HISS predicts that a nanosheet of PbSnSe2 (remark: doubtful) has an electron affinity of 5.2 eV.
HSE predicts that the O 1s photoelectron line of pyrochlore yttrium dititanate has a core-level binding energy referenced to the VBM of 526.33 eV.
r2SCAN with HSE06 band edges predicts that α-Ga2O3(0001) with a MgEr overlayer (remark: this method failed its lab check; 4f levels left out) has an electron injection barrier of -0.76 eV and a hole injection barrier of 5.39 eV.
r²SCAN gives Ni4ZnSi (No. 12) an absorption cross section per unit volume of a small sphere in water from 400 to 700 nm of 25 μm²/μm³ and an absorption cross section per unit volume of a small sphere in water from 700 to 1350 nm of 5.4 μm²/μm³.